Within r²SCAN, Ca$_{2}$Ni$_{2}$Sn intermetallic (C2/c, no. 15) is found to have a density of states at the Fermi level with spin-orbit coupling of 0.73 per eV per atom. Within r²SCAN, Sc4Pd3 (R-3m) is found to have a D(E$_{F}$) of 0.71 per eV per atom.